Simulation summary

Q: What does r²SCAN give for Ag3Sn6As (P21/m)?
A: The unit cell volume (80 atoms) is 2339 Å³ and the volume per atom is 29.24 Å³.

Q: What does r2SCAN+rVV10 give for NbO2 (niobium oxide) (P21/c, #14)?
A: The unit cell volume (Z = 6) is 210.8 Å³ and the volume per atom is 11.71 Å³.

Q: What does r2SCAN+rVV10 give for NO2F (Fdd2, #43)?
A: The unit cell volume is 427.8 Å³ and the number of formula units Z is 8.

Task: estimate the TM result for YCoNiB2 (I-4m2).
Answer: unit cell volume 113.8 Å³ and number of atoms in the cell 10

Q: What does r2SCAN+U give for Na3FePtO5 (C2/m)?
A: The unit cell volume (40 atoms) is 444.0 Å³.

Q: What does r²SCAN give for TaFe4Ir (F-43m)?
A: The unit cell volume (24 atoms) is 309.6 Å³.

Q: What does r²SCAN give for YCo4B4 (P42/nmc)?
A: The unit cell volume (18 atoms) is 172.8 Å³.

Q: What does r²SCAN give for Cd2V2O7 (C2/m)?
A: The unit cell volume is 312.1 Å³ and the number of atoms in the cell is 22.

Q: What does r²SCAN give for Sc3TiSn2N2 (scandium titanium tin nitride) (P3m1, #156)?
A: The unit cell volume (8 atoms) is 129.8 Å³ and the volume per atom is 16.22 Å³.

Task: estimate the GGA-PBEsol result for the Fe-Co-Pd-Ru compound FeCoPdRu (Pmmm, #47).
Answer: unit cell volume 49.42 Å³, number of formula units Z 1 and volume per atom 12.35 Å³

Task: estimate the r2SCAN+rVV10 result for GaS2 (gallium sulfide) (P-1, #2).
Answer: unit cell volume (6 atoms) 133.3 Å³ and volume per atom 22.21 Å³

Q: What does EAM (force field) give for η2-AlCu (C2/m, #12)?
A: The unit cell volume (20 atoms) is 268.8 Å³.

Task: estimate the SevenNet-l3i5 (machine-learned potential) result for HfMn2P2 (hafnium manganese phosphide) (I4/mmm, #139) (remark: doubtful: it relaxed to a cell whose proportions differ from the given one's by over 8%).
Answer: unit cell volume (Z = 2) 135.2 Å³

Q: What does GGA-PBEsol give for Ca6Sn2NF (Fm-3m)?
A: The unit cell volume (40 atoms) is 913.6 Å³ and the volume per atom is 22.84 Å³.

Q: What does GGA-PBEsol give for Sc3InN4 (scandium indium nitride) (C2/m, #12)?
A: The unit cell volume is 184.0 Å³ and the number of atoms in the cell is 16.

Q: What does rSCAN give for PtAlO4 (Cmmm)?
A: The unit cell volume is 118.7 Å³ and the number of atoms in the cell is 12.

Q: What does GGA-PBEsol give for La2Pd4Sn3Si (P-4m2)?
A: The unit cell volume is 211.5 Å³ and the number of formula units Z is 1.

Q: What does GGA-PBEsol give for the Pt-In-Ga compound PtInGa (P4/nmm, #129)?
A: The unit cell volume is 116.2 Å³, the number of atoms in the cell is 6 and the volume per atom is 19.37 Å³.

Q: What does r²SCAN give for Hf5Sn3B (P63/mcm)?
A: The unit cell volume (Z = 2) is 354.6 Å³.

Task: estimate the PBEsol+D3(BJ) result for C10H2F4O2S (P-1, #2).
Answer: unit cell volume (38 atoms) 424.5 Å³

Task: estimate the GGA-PBEsol result for Ba2Se3 (barium selenide) (P-1, #2).
Answer: unit cell volume (5 atoms) 164.9 Å³

Task: estimate the r²SCAN result for RhCu2Al4 (Cmmm).
Answer: unit cell volume (Z = 2) 199.5 Å³ and volume per atom 14.25 Å³

Q: What does GGA-PBEsol give for AuCu2GaS4 (Fmm2)?
A: The unit cell volume is 598.2 Å³, the number of atoms in the cell is 32 and the volume per atom is 18.69 Å³.

Q: What does Stillinger-Weber (force field) give for Cd6TeSSe4 (Cm)?
A: The unit cell volume (24 atoms) is 675.6 Å³ and the volume per atom is 28.15 Å³.

Task: estimate the GGA-PBE result for YSc4N5 (C2/m).
Answer: unit cell volume (20 atoms) 243.2 Å³

Task: estimate the HISS result for Ru2ZrN (ruthenium zirconium nitride) (Cmmm, #65).
Answer: unit cell volume (Z = 2) 109.3 Å³

Task: estimate the HSE result for Cu5Hg2Ga (Fmmm).
Answer: unit cell volume (32 atoms) 466.6 Å³

Task: estimate the GGA-PBEsol result for the Ti-Ta-Al compound TiTaAl2 (P2/m, #10).
Answer: unit cell volume 66.19 Å³, number of formula units Z 1 and volume per atom 16.55 Å³

Task: estimate the PW91 result for alpha-Fe.
Answer: unit cell volume (2 atoms) 22.62 Å³

Q: What does r²SCAN give for Re3TcRu2B9 (rhenium technetium ruthenium boride) (P3m1, #156)?
A: The unit cell volume is 285.6 Å³ and the number of formula units Z is 2.

Q: What does HSE give for the Ni-Al compound NiAl2 (Fm-3m, #225)?
A: The unit cell volume is 179.4 Å³ and the number of formula units Z is 4.

Task: estimate the r2SCAN+rVV10 result for Ag16Sn7WSe16S8 (Pm, #6).
Answer: unit cell volume (Z = 1) 1239 Å³